Calculated properties

We ran HSE06 on a random mixed crystal of BN0.929As0.071 in #194 (remark: The cell didn't keep the structure that is given, since its atoms moved up to 2.0 Å from their sites and it was strained by 18%, so its values are those of a distorted form) and found that its theoretical Eg^SOC is 4.09 eV. We ran r²SCAN+rVV10 on LaYBiI2 in P3m1 and found that its theoretical Eg^SOC is 0.00 eV. We ran r2SCAN on RuPt intermetallic in #166 and found that its theoretical Eg^SOC is 0.00 eV. When MgTi2CoIr2Al2 in #115 is calculated with r2SCAN, the theoretical Eg^SOC is 0.00 eV.